Ag$_3$AsO$_4$ in C2/c, No. 15 by SevenNet-0 (machine-learned potential) => unit-cell volume 495.2 Å³, number of formula units Z 4
Zr$_2$AuGa in Pmmm, No. 47 by AM05 => cell volume (Z = 1) 74.11 Å³